Calculated properties

Task: estimate the HSE06 result for Sr2SmNbO6 (space group P21/c) (remark: 4f levels left out).
Answer: calculated energy gap 4.80 eV

Q: What does HSE06 give for strontium iron nitride (SrFeN3) (space group #63)?
A: The calculated energy gap is 1.51 eV.

Task: estimate the HSE06 result for aluminum oxide (Al2O3) (space group #160) (under biaxial strain of +3% in the (0001) plane, other dimensions fixed).
Answer: calculated energy gap 5.39 eV
In the lab, unstrained Al2O3 (hR10, R-3c) shows a band gap of 8.7 eV (ceramic, >99% purity).

Task: estimate the TASK result for lanthanum boride (LaB6) (space group #123) (same cell size and shape as PuB6).
Answer: calculated energy gap 0.00 eV

Q: What does r2SCAN+rVV10 give for La5Sn2O12 (space group C2/m)?
A: The calculated energy gap is 0.00 eV.

Q: What does HISS give for the (010) surface of Y6CuSe3S2 (space group C2/m) (5.9 Å film)?
A: The calculated energy gap is 0.00 eV.

Task: estimate the r²SCAN result for gallium aluminum antimonide (Ga5AlSb6) (space group #21).
Answer: calculated energy gap 0.62 eV

Q: What does r2SCAN+rVV10 give for RbAgCrTe3 (space group P21/m)?
A: The calculated energy gap is 0.00 eV.